Computed values

RbLiHgTe$_{2}$ in Cmme was studied in r²SCAN, where its unit cell volume equals 702.4 Å³ and its number of atoms in the cell equals 20.

Within HSE06, CuIrNiAl in Pmmm is found to have a unit cell volume of 49.43 Å³, a number of atoms in the cell of 4 and a volume per atom of 12.36 Å³.

Within PET-MAD-S 1.6 (machine-learned potential), BiPO4 in Cmcm is found to have a unit cell volume (Z = 4) of 322.4 Å³ and a volume per atom of 13.43 Å³.

SnFe$_{2}$I$_{6}$ in C2/m was studied in rVV10, where its unit cell volume (18 atoms) equals 637.4 Å³.

lead selenide in Cmcm was studied in r²SCAN-L, where its unit cell volume equals 240.8 Å³ and its number of formula units Z equals 4.

Pt$_{4}$Si in Ccce was studied in r²SCAN, where its unit cell volume equals 315.2 Å³ and its number of atoms in the cell equals 20.

Within GGA-PBEsol, LuNi$_{6}$Se$_{8}$ in Fm-3m is found to have a unit cell volume (Z = 4) of 1392 Å³.

Ti$_{2}$WNi in Fm-3m was studied in PET-OMat-S (machine-learned potential), where its unit cell volume equals 235.0 Å³ and its number of formula units Z equals 4.